DFT results

At the PBEsol level, rock-salt strontium oxide (+2.25% axial strain in the [001] direction) shows a lowest optical-branch frequency at the BZ center (negative for an imaginary mode) of 148.4 cm^-1.

According to HISS, RuGaGe (F-43m) has a lowest optical-branch frequency at the BZ center (negative for an imaginary mode) of 179.5 cm^-1.

At the r2SCAN level, YZn2Ge (P4/mmm) (biaxial ε_∥ = +1.6%, (001) plane) shows a lowest optical-branch frequency at the BZ center (negative for an imaginary mode) of 42.83 cm^-1.

According to PBEsol, IrCu8 (I4/mmm) (+1.5% [110] uniaxial strain, lateral dimensions fixed) has a lowest optical-branch frequency at the BZ center (negative for an imaginary mode) of 122.9 cm^-1.

At the r2SCAN level, CuAg4Sn (C2/m) shows a lowest optical-branch frequency at the BZ center (negative for an imaginary mode) of 45.16 cm^-1.

According to PBEsol, TaW5 (Cmmm) has a lowest optical-branch frequency at the BZ center (negative for an imaginary mode) of 150.0 cm^-1, an electron-phonon coupling constant λ of 0.203 and a mean free path of electrons at 300 K of 22.93 nm.

At the PBEsol level, AlB3N4 (P-4m2) (+3% axial strain in the [110] direction) shows a lowest optical-branch frequency at the BZ center (negative for an imaginary mode) of 272.3 cm^-1, a mean phonon thermal conductivity κ_ph at a temperature of 300 K of 205.2 W/m-K, a κ_L (⊥ c, 300 K) of 242.0 W/m-K, a c-axis lattice thermal conductivity at 300 K of 131.7 W/m-K and a mean phonon thermal conductivity κ_ph at 300 K, excluding phonon-isotope scattering of 227.2 W/m-K.

According to r2SCAN, SnPt3Ge2 (P6/mmm) (cell parameters taken from SnCo3Ge2) has a lowest optical-branch frequency at the BZ center (negative for an imaginary mode) of -95.56 cm^-1.

According to HSE06, Zr2Ir (I4/mmm) has a lowest optical-branch frequency at the BZ center (negative for an imaginary mode) of 127.4 cm^-1.

According to AM05, BaCuAs (P-6m2) (on the lattice of BaCuP) has a lowest optical-branch frequency at the BZ center (negative for an imaginary mode) of 114.3 cm^-1.

According to GFN1-xTB (tight binding), SiGe (Imm2) (-2.4% biaxial strain in the (001) plane, other dimensions held) has a lowest optical-branch frequency at the BZ center (negative for an imaginary mode) of 70.24 cm^-1.

According to PET-OMAD-S (machine-learned potential), Mg4Au3Pb (R-3m) has a lowest optical-branch frequency at the BZ center (negative for an imaginary mode) of 33.22 cm^-1.

At the r2SCAN level, NaLiCdO2 (P3m1) (biaxial ε_∥ = +3%, (11-20) plane) shows a lowest optical-branch frequency at the BZ center (negative for an imaginary mode) of 114.1 cm^-1, an average high-frequency dielectric constant of 3.906 and a static refractive index n(0) averaged over directions of 1.976.

At the PET-MAD-S 1.6 (machine-learned potential) level, RbNaAg2Se2 (P-3m1) shows a lowest optical-branch frequency at the BZ center (negative for an imaginary mode) of 29.44 cm^-1.

At the r2SCAN+D3(BJ) level, LuOH (R-3m) shows a lowest optical-branch frequency at the BZ center (negative for an imaginary mode) of 96.59 cm^-1, an average high-frequency dielectric constant of 4.589, a static refractive index n(0) averaged over directions of 2.142 and an extraordinary minus ordinary refractive index of -0.070.

At the r2SCAN+D3(BJ)-ATM level, zircon-type yttrium orthovanadate shows a lowest optical-branch frequency at the BZ center (negative for an imaginary mode) of 87.31 cm^-1, an average high-frequency dielectric constant of 3.973, a static refractive index n(0) averaged over directions of 1.993 and an extraordinary minus ordinary refractive index of 0.187. When it is measured, the refractive index is 2.1 (tetragonal, single crystal, average index) and the size of the birefringence is 0.23 (tetragonal, single crystal, at 589 nm).